Crystal, Symmetry, Theory, Remark, Result
Nb2AsP, Pc, PET-OMat-S+D3(BJ) (machine-learned potential), -, cell volume 131.5 Å³; number of atoms in the cell 8
TaW6Al, R-3m, HSE06 hybrid DFT, -, "cell volume (hexagonal axes, Z = 3) 381.7 Å³"
InCu2Ga3O6, C2/m, HSE12s, -, cell volume 278.4 Å³; number of formula units Z 2
VFe4AlSi2, R-3m, PET-OMat-S (machine-learned potential), -, cell volume (hexagonal axes) 263.4 Å³; number of formula units Z 3
MgAlAsSe, R3m, HSE06 hybrid DFT, -, cell volume (hexagonal axes) 294.4 Å³; number of formula units Z 3
Gd3CTeBr2, I4122, r²SCAN+rVV10, -, cell volume 1437 Å³; number of atoms in the cell 56; volume per atom 25.66 Å³
Nb2VAu2, I4/mmm, LAK, -, cell volume 178.0 Å³; number of atoms in the cell 10; volume per atom 17.80 Å³
HfTaNi4Si4, Cmmm, r2SCAN meta-GGA, -, cell volume 259.5 Å³; number of formula units Z 2
Ru3Pt5Al8, Pm-3m, DFT (PBEsol), -, cell volume 219.5 Å³; number of formula units Z 1; volume per atom 13.72 Å³
BaSr2Pb3Se6, C2/m, r²SCAN0, -, cell volume (24 atoms) 745.0 Å³
Re3Ga, Fm-3m, HISS, -, cell volume (16 atoms) 227.8 Å³; volume per atom 14.24 Å³
WMoPt2, I4/mmm, rMS-RPBEl, -, cell volume 120.4 Å³; number of formula units Z 2
graphite (carbon), P63/mmc, DFT-LDA, "doubtful: the pseudopotential, basis or grid may have caused an error", cell volume 33.39 Å³; number of atoms in the cell 4; volume per atom 8.349 Å³
tungsten(VI) dioxydiiodide (WO2I2), Imm2, r2SCAN meta-GGA, -, cell volume 253.0 Å³; number of formula units Z 2
Na3PbCr3O8, R-3m, r²SCAN+U, -, cell volume (hexagonal axes) 525.6 Å³; number of formula units Z 3; volume per atom 11.68 Å³
Lu3HfPd4, Cm, r2SCAN meta-GGA, -, cell volume 322.1 Å³; number of formula units Z 2; volume per atom 20.13 Å³